Within r²SCAN, MnCr2GeS6 [R3] (R3 atomic arrangement with 25% mixed pairs) is found to have a unit-cell edge length a of 6.130 Å, a unit-cell edge length c of 16.52 Å, a crystallographic density D_x of 3.928 g/cm3 and an average nearest-neighbor distance of 2.397 Å. Within r2SCAN+rVV10, tetragonal NbTe4(111) deposited on rhombohedral MoS2(0001) (remark: this method failed a lab check: work of separation) is found to have a W_sep of 0.229 J/m2. P-type carriers in Y3BiO7 [Cmcm] was studied in r2SCAN with spin–orbit coupling, where its S (300 K, doping 1e+18 cm⁻³) equals 591 uV/K, its S (300 K, doping 1e+19 cm⁻³) equals 394 uV/K, its S (300 K, doping 1e+20 cm⁻³) equals 206 uV/K and its S (300 K, doping 1e+21 cm⁻³) equals 74 uV/K. CaGeSi [R-3m] was studied in r²SCAN, where its luminous transmittance T_lum for a 10 nm thin film equals 27 %, its bandwidth of hyperbolic dispersion equals 0.03 eV and its absorptive part ε_2 of the interband dielectric function averaged from 800 to 2500 nm equals 2.6. KPb2CeSe4 [P2/m] was studied in r2SCAN+rVV10, where its electron effective mass along the b axis equals 3.7 m_e, its electron mass 20° off the c-axis equals 25 m_e and its electron effective mass m* along a direction tilted 20° from the reciprocal axis a* equals 27 m_e. A Ge-on-B substitution in BPS4 [I222] (under the most favorable growth conditions for the defect) was studied in r2SCAN+rVV10 with HSE06 band edges, where its formation energy E_f of the defect with charge +1 for a Fermi level at the top of the valence band equals -0.19 eV, its formation energy E_f of the defect with charge 0 for a Fermi level at the top of the valence band equals 1.48 eV and its formation energy E_f of the defect with charge -1 for a Fermi level at the top of the valence band equals 3.40 eV. Ba3GaN3 [P63/m] was studied in r²SCAN, where its energy above the convex hull equals 0.0 meV per atom, its cohesive energy (E_coh) equals 4.03 eV per atom and its crystallographic density D_x equals 5.43 g/cm3. MnZr(BO3)2 [R-3] was studied in r2SCAN+U, where its electron density-of-states effective mass equals 8.8 m_e, its effective density of states at the conduction band edge at 300 K equals 6.5e+20 cm⁻³, its gap to the next-higher conduction band in the same spin channel equals 0.03 eV, its hole mass equals 3.8 m_e, its m_h* (DOS) equals 5.3 m_e and its VB effective density of states at 300 K equals 3.1e+20 cm⁻³. Within HSE06, H3GaNF3 [C2] is found to have a calculated width of the largest electronic gap close to E_F of 7.559 eV and a calculated occupied-unoccupied gap of 7.559 eV. Within r2SCAN+rVV10 and r2SCAN, Cu2InGaTe2Se2 [C2] (remark: signs depend on the cell's orientation) is found to have a piezoelectric polarisation per unit strain, e34 of -0.01 C/m2 and a piezoelectric polarisation per unit strain, e36 of 0.01 C/m2. TiTaCr [Cmcm] was studied in r²SCAN, where its max. atomic moment equals 1.94 Bohr magnetons, its magnetic polarization J equals 0.00 T, its magnitude of the spin polarization at the Fermi level equals 0.00 % and its ferromagnetic stabilization energy relative to the lowest competing magnetic order equals -81 meV per magnetic atom. TaRuRhZn [F-43m] was studied in r²SCAN, where its E_form equals -0.6 eV per atom. FrGdSe2 [R-3m] was studied in r2SCAN+rVV10, where its energy above the convex hull equals 0.0 meV per atom, its crystallographic density D_x equals 6.68 g/cm3 and its DFT+SOC formation energy equals -1.969 eV per atom. tetragonal NbAs(101) on an orthorhombic SiSe2(010) substrate was studied in r2SCAN+rVV10 with HSE06 band edges (remark: this method failed a lab check: a barrier's change between two metals on one substrate), where its n-type SBH equals 1.09 eV and its p-type SBH equals 1.57 eV. Within HSE06, Cs2MgGeTe4 [C2] is found to have a calculated smallest direct band-gap energy E_g,dir of 2.12 eV and a calculated band gap with SOC of 1.94 eV. a-SiSbTeS (atomic ratio Si:Sb:Te:S = 11:22:58.3:8.7) was studied in r2SCAN+D3 (remark: a learned potential made the glass), where its energy of formation equals -0.066 eV per atom. Co2NiGa2 [I4/mmm] was studied in r2SCAN+rVV10, where its crystallographic density D_x equals 8.96 g/cm3, its energy relative to competing phases equals 59 meV per atom, its cohesive energy (E_coh) equals 4.39 eV per atom and its N(E_F) equals 0.74 per eV per atom. Within SevenNet-0 (machine-learned potential), B7N5P2 [R3m] is found to have a G_VRH of 136.9 GPa, an E_Hill of 335.2 GPa, an elastic constant C11 of 357.0 GPa, an elastic constant C12 of 99.43 GPa, an elastic constant C13 of 75.98 GPa and an elastic constant C33 of 658.2 GPa. a TiWSi4(001) slab [C2/m] (14.1 Å thick film) was studied in optPBE-vdW, where its electronic DOS in a window of about ±0.2 eV centered on the Fermi energy equals 0.511 states/eV per atom. Within r2SCAN+U, MgV4O8F4 [P1] is found to have an energy above the convex hull of 94 meV per atom and a crystallographic density D_x of 3.40 g/cm3. 1:2 ordered perovskite Ba3CoNb2O9 (evaluated at temperature T = 300 K) was studied in r2SCAN+U, where its cubic anharmonicity of the forces at classical thermal amplitudes as a percentage of the harmonic term equals 15, its % of heat-carrying phonon scattering from 4ph processes equals 6 and its coherence contribution to lattice thermal conductivity in percent equals 11. Ba2CuN2 [I4/mmm] was studied in r²SCAN, where its EFG V_zz (Ba) equals 12.7 ×10²¹ V/m², its asymmetry parameter η of the Ba EFG tensor equals 0.00, its unsigned quadrupole coupling constant (QCC) of Ba equals 72.5 MHz, its highest Ba NQR frequency equals 36.2 MHz, its EFG V_zz (Cu) equals -12.3 ×10²¹ V/m² and its asymmetry parameter η of the Cu EFG tensor equals 0.00. Within r2SCAN with spin–orbit coupling, p-type carriers in SrZnHf2N4 [Cmcm] (remark: The undoped crystal's own electrons and holes change the coefficient by 10 μV/K or more up to 10¹⁸ per cm³ at 900 K, and the second set's often at heavier doping and lower temperature too. Those values hang on the gap, and on giving electrons and holes the same relaxation time. r2SCAN usually makes a gap too narrow. HSE06 gives these bands a gap of 1.57 eV) is found to have a S (600 K, doping 1e+18 cm⁻³) of 683 uV/K, a S (600 K, doping 1e+19 cm⁻³) of 486 uV/K, a S (600 K, doping 1e+20 cm⁻³) of 303 uV/K and a S (600 K, doping 1e+21 cm⁻³) of 146 uV/K. Within r2SCAN+rVV10, a-InGeSe (atomic ratio In:Ge:Se = 20:49:31) (remark: a learned potential made the glass) is found to have a mass density ρ_m of 5.40 g/cm3. TaGeP [P4/nmm] was studied in HSE06, where its min. optical phonon freq. at Γ (imag. as negative) equals 84.67 cm^-1. Within r²SCAN, Nb5Cu [P4/mmm] is found to have a real part of the dielectric function at 633 nm of -8.4 and an imaginary part of the dielectric constant at a wavelength of 633 nm of 24. Cs2Rb3KTa2O8 [R3] was studied in PBE0, where its calculated smallest direct band-gap energy E_g,dir equals 5.66 eV. Within PBE0, a pair made of a C-on-Si substitution and a Si vacancy in beta-Si3N4 (remark: C_Si–v_Si(+1) can rearrange into a lower defect; the host may rearrange around C_Si–v_Si(+1); C_Si–v_Si can rearrange into a lower defect) is found to have a charge-state transition level (+1/0) referenced to the VBM of 1.24 eV. C20H14OS [P2_1/m] was studied in r2SCAN+rVV10, where its V/N equals 10 Å³ per atom. La2Te4SeS [Amm2] (evaluated at temperature T = 300 K) was studied in r2SCAN+rVV10, where its cubic anharmonicity of the forces at classical thermal amplitudes as a percentage of the harmonic term equals 18, its % of heat-carrying phonon scattering from 4ph processes equals 11 and its coherence contribution to lattice thermal conductivity in percent equals 4. Within r²SCAN, Sm2Cu(SO4)2(TeO3)2 [P-1] is found to have a C44 of 33.3 GPa, a C55 of 46.2 GPa, a C66 of 28.9 GPa, a C14 of 9.2 GPa, a C15 of -0.3 GPa and a C16 of 11.4 GPa. A random solid solution of Zn0.625Ni0.375WO4 [P2/c] was studied in HSE06, where its calculated VBM–CBM gap equals 4.2 eV.